Simulation summary

Task: estimate the HSE06 result for U2NpO6 (P-3m1).
Answer: sizes of the largest moments within atomic spheres (Np) 2.71 μB and sizes of the largest moments within atomic spheres (U) 1.72 μB

Task: estimate the HSE12s result for YTaGa (P4/nmm).
Answer: density of states within about 0.2 eV of the Fermi level 0.388 states/eV per atom

Q: What does HSE06 give for negative charge carriers (e⁻) in double perovskite Sr2NdTaO6?
A: The Seebeck coefficient at 600 K (doping 1e+18 per cm³) is -599 μV/K, the Seebeck coefficient at 600 K (doping 1e+19 per cm³) is -404 μV/K, the Seebeck coefficient at 600 K (doping 1e+20 per cm³) is -235 μV/K and the Seebeck coefficient at 600 K (doping 1e+21 per cm³) is -128 μV/K.

Task: estimate the r2SCAN result for Ti2Ta2In (I4/mmm).
Answer: plasma energy 4.5 eV, root mean square Fermi speed 0.39 ×10⁶ m/s, coupling weighted logarithmic mean phonon energy 15 meV, coupling weighted root mean square phonon energy 18 meV, lambda times mean square phonon energy 170 meV² and phonon energy below which half of lambda lies 15 meV

Q: What does HSE06 give for Pt2ZnGe2 (P-3m1) (at 8 GPa)?
A: The density of states within about 0.2 eV of the Fermi level is 0.213 states/eV per atom, the shear modulus (Hill average) is 40.22 GPa, the Young's modulus (Hill average) is 112.3 GPa, the elastic constant C11 is 206.1 GPa, the elastic constant C12 is 141.7 GPa and the elastic constant C13 is 170.1 GPa.

Q: What does PBEsol give for Ni12In3Sn (P4/mmm) (remark: without LO-TO splitting)?
A: The highest zone-center phonon frequency is 258 cm⁻¹.

Q: What does r2SCAN+rVV10 give for Mn4SnTe8 (R-3m)?
A: The mean Bader basin volume (Mn) is 12.7 Å³, the mean Bader basin volume (Sn) is 23.0 Å³ and the mean Bader basin volume (Te) is 38.0 Å³.

Task: estimate the r2SCAN+rVV10 result for La6PdTe2 (P-62m).
Answer: resistivity times mean free path along worst axis 67.3 ×10⁻¹⁶ Ω m² and spin polarisation of current -3 %

Q: What does r2SCAN give for the (100) surface of Zr3P (P42/n) (Zr termination above P)?
A: The work function is 3.3 eV.

Q: What does r2SCAN give for Fe8Ga2Ge (C2/m)?
A: The volume is 12 Å³ per atom.

Task: estimate the r2SCAN+rVV10 result for P63/mcm Y5Ge3(0001) on P-6m2 WC(11-20).
Answer: work of separation 3.08 J/m², shortest distance across 2.33 Å and contact potential -2.39 eV

Task: estimate the PBEsol result for CrTa4NbC6 (P2/m).
Answer: formation energy -0.5 eV per atom

Q: What does r2SCAN give for Rh4SiP (R-3m)?
A: The elastic constant (C11) is 327 GPa, the elastic constant (C12) is 168 GPa, the elastic constant (C13) is 210 GPa, the elastic constant (C33) is 291 GPa, the elastic constant (C44) is 124 GPa and the elastic constant (C14) is 61.9 GPa.

Task: estimate the r2SCAN result for RhIrPd2 (R3m).
Answer: states at the Fermi level per eV per atom of its element (Rh 4d) 1.39, states at the Fermi level per eV per atom of its element (Ir 5d) 1.14 and states at the Fermi level per eV per atom of its element (Pd 4d) 0.99

Task: estimate the r2SCAN result for a neutral scandium-on-palladium antisite (Sc_Pd) (4-fold site) in Sc2HfPd3Ge3 (Amm2) (36-atom cell, from the pure elements).
Answer: formation energy 0.7 eV

Q: What does r2SCAN+U+rVV10 give for CsLaCoCl6 (C2)?
A: The site moments (Co) is 2.69 μB.

Task: estimate the DD-RSH-CAM result for S on Cd's site in wurtzite CdS (P63mc) (remark: further charges may be stable).
Answer: transition level above valence band (0/-2) 2.38 eV and transition level below conduction band (0/-2) 0.44 eV

Task: estimate the r2SCAN+SOC result for electrons in SrZrGe2O7 (C2).
Answer: highest power factor over relaxation time (300 K) 2.9 ×10¹⁰ W/(m K² s), highest power factor over relaxation time (600 K) 7.6 ×10¹⁰ W/(m K² s) and highest power factor over relaxation time (900 K) 13 ×10¹⁰ W/(m K² s)

Q: What does r2SCAN give for NbWPt6 (P-6m2)?
A: The theoretical band gap is 0.0 eV.

Task: estimate the r2SCAN result for In4NAs2Sb (I-4).
Answer: lowest optical phonon at the zone centre (negative if imaginary) 52.84 cm⁻¹

Task: estimate the r2SCAN result for Al5P3S3 (Pmm2) (at 600 K).
Answer: lattice thermal conductivity (a) 16 W/(m K), lattice thermal conductivity (b) 6.7 W/(m K) and lattice thermal conductivity (c) 10 W/(m K)

Task: estimate the r2SCAN result for TiTa4Mo (C2/m) (-1.5% uniaxial strain along [100]).
Answer: volume 17 Å³ per atom

Q: What does HSEsol+SOC give for ZrVSn (I4/mmm)?
A: The density of states within about 0.2 eV of the Fermi level is 0.415 states/eV per atom.

Q: What does r2SCAN+U give for FrMn2F6 (Fd-3m)?
A: The theoretical band gap is 0.0 eV.

Q: What does r2SCAN and r2SCAN+rVV10 give for SbOF3 (P-1)?
A: The static dielectric constant is 6.

Q: What does r2SCAN+rVV10 give for As2Se2S (C2/m)?
A: The formation energy is -0.1 eV per atom.

Q: What does r2SCAN give for Cu2OSe (Cmcm)?
A: The mean Bader basin volume (Cu) is 11.3 Å³, the mean Bader basin volume (O) is 10.9 Å³ and the mean Bader basin volume (Se) is 21.9 Å³.

Q: What does r2SCAN give for ScAg6Zn8 (R-3)?
A: The formation energy is 0.0 eV per atom.

Q: What does PBEsol+SOC give for BaPt2Al5 (Immm)?
A: The superconducting gap is 0.046 meV, the London penetration depth is 52 nm, the coherence length is 2200 nm, the Sommerfeld coefficient with phonon enhancement is 8.8 mJ/(K² mol of formula units), the states of both spins at Fermi level is 0.33 per eV per atom and the plasma energy is 4.5 eV.

Q: What does r2SCAN give for manganese fluorotitanate (P-1) (-3% biaxial strain in the (010) plane)?
A: The largest spin moment on one atom is 4.362 μB, the energy relative to the unstrained cell is 4.677 meV/atom and the mean in-plane stress, positive in tension is -2.055 GPa.

Q: What does r2SCAN+rVV10 give for Ag3InZrTe4 (P-43m)?
A: The formation energy is -0.3 eV per atom.

Q: What does the study of adsorption in HSE06 (starting from r2SCAN's structures) give for the (131) surface of HfZr2 (Cmcm)?
A: The adsorption energy of H by HSE06 is -1.24 eV.